With r2SCAN+rVV10, we obtain for Ti5TaN6 in C2/m a unit cell volume of 231.4 Å³, a number of formula units Z of 2 and a volume per atom of 9.640 Å³. With GGA-PBEsol, we obtain for ordered Ga0.4Al0.6 in #166 a unit cell volume (hexagonal axes, 15 atoms) of 249.2 Å³. Calculations on Ga2O (digallium monoxide) in #164 with r2SCANh yield a unit cell volume of 47.19 Å³, a number of formula units Z of 1 and a volume per atom of 15.73 Å³. With r²SCAN, we obtain for Zr2Pt2Ga in C2/c a unit cell volume (Z = 4) of 359.2 Å³. Calculations on NbWS2Se2 in #187 with optB88-vdW yield a unit cell volume (6 atoms) of 122.8 Å³ and a volume per atom of 20.46 Å³. With MACE-MPA-0 (machine-learned potential), we obtain for RbNaPb2As2 in #156 a unit cell volume of 201.0 Å³ and a number of formula units Z of 1. With rigid-ion Morse (force field), we obtain for ordered Zr0.5Ti0.5O2 in #31 a unit cell volume of 231.6 Å³, a number of atoms in the cell of 12 and a volume per atom of 19.30 Å³. With r2SCAN+rVV10, we obtain for K3GaTe3 in #14 a unit cell volume of 1030 Å³, a number of formula units Z of 4 and a volume per atom of 36.80 Å³. With MACE-MPA-0 (machine-learned potential), we obtain for Pb2SrS3 in #164 a unit cell volume of 164.9 Å³ and a number of formula units Z of 1. With r²SCAN, we obtain for Ga2Al2AsSb3 in #8 a unit cell volume of 439.8 Å³ and a number of atoms in the cell of 16. Calculations on In2HfS3 in #11 with r²SCAN yield a unit cell volume (12 atoms) of 304.4 Å³ and a volume per atom of 25.37 Å³. With r²SCAN, we obtain for K2ZnGeS4 in #82 a unit cell volume (16 atoms) of 402.4 Å³.